Simulation summary

formula & space group & theory & remark & hole mass (harmonic mean over directions) [m_e] \\
\hline
magnesium hafnate (MgHfO3) & C2/m & r2SCAN meta-GGA & doubtful & 2.211 \\
C22H10Cl4N2 & P-1 & optB88-vdW & doubtful & 3.737 \\
ZnCsAs3O6 & R3 & DFT (PBEsol) & doubtful & 1.294 \\
Cs2Li4Br5Cl & I-42m & r2SCAN meta-GGA & doubtful & 1.899 \\
Ga2Rb2As2O & C2/m & DFT (PBEsol) & doubtful & 0.342 \\
RbSbCl3F & P1 & HSE06 hybrid DFT & doubtful & 2.537 \\
wurtzite MgSe & P63mc & r2SCAN meta-GGA & - & 0.641 \\
SnAcMgBr & R-3m & r²SCAN+D3(BJ) & - & 0.482 \\